Calculated properties

compound  space group  system  functional  remark  result
C8H2O4Cl4  P2_1/c  -  hybrid DFT (HSE06)  -  calculated electronic band gap 4.1 eV
Cl6 Mn1 Na1 Pu1  P-31c  -  r2SCAN+U+rVV10  -  calculated direct band gap 1.15 eV; calculated band gap with SOC 0.99 eV
Mg1 Na2 Sn1  P6_3/mmc  -  r2SCAN+rVV10  -  enthalpy of formation -0.3 eV/atom
Mn2Rh3Ir3  Pmmm  -  DFT (r2SCAN)  -  highest spin moment in any atom-centred sphere 3.56 μ_B
ordered Cd0.2Zn0.8O  I-4m2  Cr_Zn center, 4e (0, 0, 0.39)  r2SCAN with HSE06 band edges  further charges may be stable  trap depth E_c − E_t (2+/3+) 1.84 eV
Al1 Ga6 In2  Cmmm  -  DFT (r2SCAN)  -  mean atomic volume 20 Å³/atom
Li3 Na1 S4 Ti1  P-43m  -  PET-OMat-S (machine-learned potential)  -  mean atomic volume 23 Å³/atom
Hf1 Mn2 Te6 Tl3  C2/m  -  r2SCAN+rVV10  -  average net Bader charge per Tl atom 0.46 e; average net Bader charge per Mn atom 1.01 e; average net Bader charge per Hf atom 1.85 e; average net Bader charge per Te atom -0.87 e